Computed values

| Crystal | Symmetry | System | Method | Result | measured |
|---|---|---|---|---|---|
| AlB2-type YB2 | - | at a pressure of 6 GPa | PBEsol | bulk resistivity at room temperature 12.1 μΩ-cm | YB2 (P6/mmm) at ambient pressure: resistivity = 39 μΩ cm (298 K) |
| FeO(OH) | No. 43 | - | r²SCAN | maximum on-site magnetic moment 3.81 μ_B; Js 0.00 T; energy of the lowest non-ferromagnetic order relative to the ferromagnetic state -264 meV per magnetic atom | FeO(OH) (goethite, Pnma): ordered moment = 3.8 μB (for Fe); FeO(OH) (α, goethite, Pnma): saturation magnetisation = 0.0025 T (298 K, approximate, weak ferromagnetism of antiferromagnet) |